{"compound": "trigonal C1 P1 Sb2 Zr4", "space_group": "P3̄m1", "method": "r²SCAN", "absorptive part ε2 of the interband dielectric function averaged from 800 to 2500 nm": 30}
{"compound": "monoclinic Ni1 Pd2 Se6", "space_group": "C2/m", "method": "r2SCAN+rVV10", "absorptive part ε2 of the interband dielectric function averaged from 800 to 2500 nm": 21}
{"compound": "tetragonal As4 Ir3 La2 Zn1", "space_group": "P4̄m2", "method": "r²SCAN", "absorptive part ε2 of the interband dielectric function averaged from 800 to 2500 nm": 23}
{"compound": "Sc3HfZn4", "space_group": "P4/mmm", "method": "r²SCAN", "absorptive part ε2 of the interband dielectric function averaged from 800 to 2500 nm": 16}
{"compound": "monoclinic Pd1 Sb1 Se3", "space_group": "P2₁/m", "method": "r2SCAN+rVV10", "absorptive part ε2 of the interband dielectric function averaged from 800 to 2500 nm": 28}
{"compound": "tetragonal Pd1 Sn4 Sr2 Zn3", "space_group": "P4̄m2", "method": "r²SCAN", "absorptive part ε2 of the interband dielectric function averaged from 800 to 2500 nm": 27}
{"compound": "rhombohedral As1 Bi1 La1 Y1", "space_group": "R3m", "method": "r2SCAN+rVV10", "absorptive part ε2 of the interband dielectric function averaged from 800 to 2500 nm": 10}
{"compound": "monoclinic Ga1 O1 Sc3", "space_group": "C2/m", "method": "r²SCAN", "absorptive part ε2 of the interband dielectric function averaged from 800 to 2500 nm": 26}
{"compound": "monoclinic Bi1 In1 S2", "space_group": "C2/c", "method": "r2SCAN+rVV10", "absorptive part ε2 of the interband dielectric function averaged from 800 to 2500 nm": 1.4}
{"compound": "tetragonal As1 Co1 Nb4", "space_group": "P4/mcc", "method": "r²SCAN", "absorptive part ε2 of the interband dielectric function averaged from 800 to 2500 nm": 48}
{"compound": "orthorhombic Ge2 Hf1 Zr1", "space_group": "Pmc2₁", "method": "r²SCAN", "absorptive part ε2 of the interband dielectric function averaged from 800 to 2500 nm": 42}
{"compound": "monoclinic Ag1 La1 Si2", "space_group": "P2₁/m", "method": "r²SCAN", "absorptive part ε2 of the interband dielectric function averaged from 800 to 2500 nm": 28}